| crystal | space group | theory | result |
|---|---|---|---|
| SnPb4Si3 | Amm2 | r2SCAN meta-GGA | conventional cell volume 508.5 Å³; number of formula units Z 2; volume per atom 31.78 Å³ |
| Cd6S2SeTe3 | P3m1 | SOGGA11 | cell volume V (12 atoms) 404.4 Å³ |